Calculated properties

[r2SCAN with HSE06's shift] melt-quenched amorphous Sn-doped Ga2O3 (13 cation % Sn) (remark: a learned potential made the glass): refractive index at a wavelength of 633 nm = 1.923
[r2SCAN meta-GGA] In1.5Rh0.5O3 [R-3c, No. 167], random solid solution: E_form = -1.6 eV/atom
[DFT-LDA] MoHfS3Te [P3m1, No. 156], biaxially strained by -0.8% in the (0001) plane: theoretical bandgap energy = 0.0 eV
[r2SCAN meta-GGA] Y2Pt9Al [Cmmm]: orbital-resolved DOS at EF for Y 4d (eV⁻¹ per Y atom) = 0.32, orbital-resolved DOS at EF for Pt 5d (eV⁻¹ per Pt atom) = 0.44, orbital-resolved DOS at EF for Al 3p (eV⁻¹ per Al atom) = 0.24
[r2SCAN meta-GGA] NpAgSr2O6 [C2/m, No. 12]: E_hull = 48 meV atom⁻¹, cohesive energy = 5.41 eV/atom, mass density = 6.78 g/cm³, energy of formation including the spin-orbit interaction = -2.649 eV/atom
[r2SCAN meta-GGA] ZnCo2Zr3 [P4/mmm, No. 123]: mean net atomic charge of Zr from Bader analysis = 1.26 e, mean net atomic charge of Co from Bader analysis = -1.35 e, mean net atomic charge of Zn from Bader analysis = -1.10 e
[r2SCAN+rVV10] HgLiFrPo2 [Cmme, No. 67]: E_hull = 0.0 meV atom⁻¹, mass density = 7.31 g/cm³, energy of formation including the spin-orbit interaction = -0.665 eV/atom
[HSE06 hybrid DFT] B2TeO6 [P21/c, No. 14]: theoretical bandgap energy = 5.2 eV